Calculated properties

Task: estimate the r2SCAN+rVV10 result for TlSnBr5 (C2/c).
Answer: mean Bader basin volume (Tl) 32.9 Å³, mean Bader basin volume (Sn) 14.9 Å³ and mean Bader basin volume (Br) 36.7 Å³

Task: estimate the r2SCAN result for TaMnP (P-62m).
Answer: mean Bader basin volume (Ta) 13.4 Å³, mean Bader basin volume (Mn) 10.6 Å³ and mean Bader basin volume (P) 16.0 Å³

Q: What does r2SCAN give for V6Mo5Mn (Immm)?
A: The mean Bader basin volume (V) is 10.9 Å³, the mean Bader basin volume (Mo) is 17.9 Å³ and the mean Bader basin volume (Mn) is 14.6 Å³.

Task: estimate the r2SCAN result for Rh2InSn2 (Pmmn).
Answer: mean Bader basin volume (Rh) 19.4 Å³, mean Bader basin volume (In) 17.5 Å³ and mean Bader basin volume (Sn) 20.4 Å³

Q: What does r2SCAN give for Ba6Nd2Ti4O17 (P63/mmc)?
A: The mean Bader basin volume (Ba) is 24.3 Å³, the mean Bader basin volume (Nd) is 16.0 Å³, the mean Bader basin volume (Ti) is 7.5 Å³ and the mean Bader basin volume (O) is 15.5 Å³.

Task: estimate the r2SCAN+rVV10 result for K2CaGeCl6 (R3).
Answer: mean Bader basin volume (K) 22.8 Å³, mean Bader basin volume (Ca) 12.9 Å³, mean Bader basin volume (Ge) 16.1 Å³ and mean Bader basin volume (Cl) 34.4 Å³

Q: What does r2SCAN give for MgGa4O7 (C2/c)?
A: The mean Bader basin volume (Mg) is 5.0 Å³, the mean Bader basin volume (Ga) is 8.5 Å³ and the mean Bader basin volume (O) is 15.4 Å³.

Q: What does r2SCAN give for Gd2HgPb3 (Cmmm)?
A: The mean Bader basin volume (Gd) is 20.4 Å³, the mean Bader basin volume (Hg) is 28.2 Å³ and the mean Bader basin volume (Pb) is 32.3 Å³.

Task: estimate the r2SCAN result for Cr4Ga2CN (P-3m1).
Answer: mean Bader basin volume (Cr) 9.9 Å³, mean Bader basin volume (Ga) 16.9 Å³, mean Bader basin volume (C) 10.0 Å³ and mean Bader basin volume (N) 9.8 Å³

Q: What does r2SCAN give for RbNaCN2 (P2/c)?
A: The mean Bader basin volume (Rb) is 28.0 Å³, the mean Bader basin volume (Na) is 8.8 Å³, the mean Bader basin volume (C) is 7.1 Å³ and the mean Bader basin volume (N) is 21.2 Å³.

Task: estimate the r2SCAN+rVV10 result for NaBaAuSnS4 (I-4).
Answer: mean Bader basin volume (Na) 10.0 Å³, mean Bader basin volume (Ba) 27.0 Å³, mean Bader basin volume (Au) 26.7 Å³, mean Bader basin volume (Sn) 17.6 Å³ and mean Bader basin volume (S) 29.9 Å³

Task: estimate the r2SCAN result for La4Mg3Fe (P4/mmm).
Answer: mean Bader basin volume (La) 30.6 Å³, mean Bader basin volume (Mg) 29.0 Å³ and mean Bader basin volume (Fe) 29.2 Å³

Q: What does r2SCAN give for Hf4CuN2 (Cmcm)?
A: The mean Bader basin volume (Hf) is 14.3 Å³, the mean Bader basin volume (Cu) is 20.7 Å³ and the mean Bader basin volume (N) is 12.3 Å³.

Q: What does r2SCAN+rVV10 give for Y2Te (Pnma)?
A: The mean Bader basin volume (Y) is 23.6 Å³ and the mean Bader basin volume (Te) is 39.2 Å³.

Q: What does r2SCAN+rVV10 give for Sr2Ag2BiAs (P-6m2)?
A: The mean Bader basin volume (Sr) is 20.0 Å³, the mean Bader basin volume (Ag) is 25.5 Å³, the mean Bader basin volume (Bi) is 38.2 Å³ and the mean Bader basin volume (As) is 33.4 Å³.

Task: estimate the r2SCAN+rVV10 result for NaBr11 (P-1).
Answer: mean Bader basin volume (Na) 9.4 Å³ and mean Bader basin volume (Br) 33.5 Å³

Q: What does r2SCAN give for Pd8Ge2Se (C2/m)?
A: The mean Bader basin volume (Pd) is 16.1 Å³, the mean Bader basin volume (Ge) is 12.1 Å³ and the mean Bader basin volume (Se) is 16.9 Å³.

Task: estimate the r2SCAN result for Fe13Ni3 (Amm2).
Answer: mean Bader basin volume (Fe) 11.5 Å³ and mean Bader basin volume (Ni) 12.2 Å³

Task: estimate the r2SCAN+rVV10 result for SrCaSn2Br8 (P2/m).
Answer: mean Bader basin volume (Sr) 19.6 Å³, mean Bader basin volume (Ca) 13.9 Å³, mean Bader basin volume (Sn) 23.6 Å³ and mean Bader basin volume (Br) 41.1 Å³

Task: estimate the r2SCAN result for Ce5Th3N8 (R-3m).
Answer: mean Bader basin volume (Ce) 18.8 Å³, mean Bader basin volume (Th) 19.6 Å³ and mean Bader basin volume (N) 14.8 Å³

Task: estimate the r2SCAN result for ZrTiSbAs (P63mc).
Answer: mean Bader basin volume (Zr) 15.2 Å³, mean Bader basin volume (Ti) 11.1 Å³, mean Bader basin volume (Sb) 31.2 Å³ and mean Bader basin volume (As) 25.6 Å³

Q: What does r2SCAN+rVV10 give for Rb4Zn7As7 (Cmcm)?
A: The mean Bader basin volume (Rb) is 28.0 Å³, the mean Bader basin volume (Zn) is 14.9 Å³ and the mean Bader basin volume (As) is 31.9 Å³.

Task: estimate the r2SCAN result for Cd2ScPaO6 (R3).
Answer: mean Bader basin volume (Cd) 15.1 Å³, mean Bader basin volume (Sc) 8.5 Å³, mean Bader basin volume (Pa) 15.5 Å³ and mean Bader basin volume (O) 13.6 Å³

Task: estimate the r2SCAN result for Sc2MgPd9 (P4/mmm).
Answer: mean Bader basin volume (Sc) 9.8 Å³, mean Bader basin volume (Mg) 5.5 Å³ and mean Bader basin volume (Pd) 17.9 Å³

Q: What does r2SCAN give for Mo2AlC (R3m)?
A: The mean Bader basin volume (Mo) is 15.7 Å³, the mean Bader basin volume (Al) is 12.7 Å³ and the mean Bader basin volume (C) is 8.9 Å³.

Q: What does r2SCAN give for Sr3WN4 (C2/c)?
A: The mean Bader basin volume (Sr) is 19.0 Å³, the mean Bader basin volume (W) is 12.7 Å³ and the mean Bader basin volume (N) is 20.4 Å³.

Q: What does r2SCAN+U give for MgV4O10 (Pm)?
A: The mean Bader basin volume (Mg) is 5.1 Å³, the mean Bader basin volume (V) is 6.8 Å³ and the mean Bader basin volume (O) is 14.4 Å³.

Task: estimate the r2SCAN result for ordered In0.5Al0.5P (P-4m2).
Answer: mean Bader basin volume (In) 20.8 Å³, mean Bader basin volume (Al) 6.6 Å³ and mean Bader basin volume (P) 32.2 Å³

Q: What does r2SCAN+rVV10 give for Bi4O4ICl3 (P4mm)?
A: The mean Bader basin volume (Bi) is 18.4 Å³, the mean Bader basin volume (O) is 11.9 Å³, the mean Bader basin volume (I) is 39.3 Å³ and the mean Bader basin volume (Cl) is 26.6 Å³.

Q: What does r2SCAN give for CaMgF4 (C2/c)?
A: The mean Bader basin volume (Ca) is 11.2 Å³, the mean Bader basin volume (Mg) is 4.7 Å³ and the mean Bader basin volume (F) is 14.4 Å³.

Task: estimate the r2SCAN result for La5Ru2Pt (I4/mcm).
Answer: mean Bader basin volume (La) 24.8 Å³, mean Bader basin volume (Ru) 26.1 Å³ and mean Bader basin volume (Pt) 36.0 Å³

Q: What does r2SCAN give for Ca7Sb3O2 (I4/mmm)?
A: The mean Bader basin volume (Ca) is 14.5 Å³, the mean Bader basin volume (Sb) is 52.1 Å³ and the mean Bader basin volume (O) is 16.3 Å³.